First-principles data

Q: What does Meep, on r²SCAN give for TaNiB2 in Pnma?
A: The wire-grid extinction ratio at 248 nm is 34.6 dB and the wire-grid transmittance at 248 nm is 44 %.

Q: What does r2SCAN give for ZrMn3B2 in P6/mmm?
A: The formation energy is -0.38 eV/atom.

Q: What does r2SCAN give for tetragonal IrRhBaB2 in I-4m2 (remark: metallic, and in good metals electrons carry most of the heat)?
A: The electronic thermal conductivity by Wiedemann Franz at 300 K is 22 W/(m K), the bulk over shear modulus is 1.72, the longitudinal sound speed is 4.64 km/s, the transverse sound speed is 2.66 km/s, the mean sound speed is 2.95 km/s, the Debye temperature is 337 K and the minimum lattice thermal conductivity is 0.82 W/(m K).

Task: estimate the r2SCAN result for PdAuNiSn2 in P3m1 (-0.5% biaxial strain in the (10-10) plane).
Answer: density of states within about 0.2 eV of the Fermi level 0.376 states/eV per atom, energy relative to the unstrained cell 0.262 meV/atom and mean in-plane stress, positive in tension -0.381 GPa

Q: What does r2SCAN give for pyrochlore Ti2Y2O7?
A: The distance to the next valence band is 0.00 eV.

Q: What does r²SCAN+rVV10 give for monoclinic Ag3RbGeS4 in P21/m?
A: The distance to the next valence band is 0.09 eV.

Task: estimate the r²SCAN+U+rVV10 result for monoclinic NiCaKCl6 in C2.
Answer: mean Bader charge (K) 0.88 e, mean Bader charge (Ca) 1.59 e, mean Bader charge (Ni) 1.19 e and mean Bader charge (Cl) -0.61 e

Q: What does r2SCAN give for sulvanite-type VCu3Te4 (temperature: 300)?
A: The lattice thermal conductivity along c at 300 K by the Boltzmann equation in r2SCAN is 6.39 W/(m K).

Task: estimate the r²SCAN+rVV10 result for triclinic C10H4Cl5NO2S in P-1.
Answer: mean Bader charge (C) 0.08 e, mean Bader charge (H) 0.10 e, mean Bader charge (O) -0.51 e, mean Bader charge (N) 0.29 e, mean Bader charge (S) 0.40 e and mean Bader charge (Cl) -0.17 e

Q: What does r2SCAN give for rhombohedral RhNb4 in R-3m?
A: The resistivity times mean free path along worst axis is 10.0 ×10⁻¹⁶ Ω m².

Q: What does r2SCAN give for cubic ordered Mg0.5Zn0.5Al2O4 in F-43m?
A: The density is 4.10 g/cm³, the energy above competing phases is -1 meV/atom and the cohesive energy is 5.95 eV/atom.

Task: estimate the r2SCAN result for monoclinic Y4NSeS2 in P2/m.
Answer: formation energy -2.05 eV/atom

Q: What does r²SCAN+rVV10 with HSE06 band edges give for Ho on Cd's site in Mg2Cd2TeSe3 in C2 (in the growth that favours it most)?
A: The formation energy with Fermi level at valence band top (charge +1) is -0.39 eV, the formation energy with Fermi level at valence band top (charge 0) is 1.96 eV and the formation energy with Fermi level at valence band top (charge -1) is 4.82 eV.

Task: estimate the r2SCAN result for tetragonal AuCu2PS4 in I-42m.
Answer: distance to the next valence band 0.08 eV

Q: What does r²SCAN+rVV10 give for Ge3PSe6 glass (remark: a learned potential made the glass)?
A: The mean Born charge (Ge) is 2.27 e, the mean Born charge (P) is 0.61 e and the mean Born charge (Se) is -1.23 e.

Q: What does MGGAC give for monoclinic C2H6Cl2SO in P21 (at 2 GPa)?
A: The theoretical smallest direct gap is 3.038 eV.